First-principles data

Zn4S2SeTe (space group Pm), -0.8% biaxial strain in the (001) plane | HSE | calculated band gap E_g: 1.6 eV
tetragonal Cu2WTe4 (space group No. 121) | HSE | calculated band gap E_g: 1.2 eV